With DFT-r2SCAN, we obtain for ordered RuGa0.25Al0.75 (space group No. 47) a main component Vzz of the EFG tensor at Ga of 0.87 ×10²¹ V/m², an asymmetry parameter of the electric field gradient at Ga of 0.30, an absolute value of eQV_zz/h at the gallium nucleus of 3.58 MHz and a max. NQR freq. (Ga) of 1.82 MHz.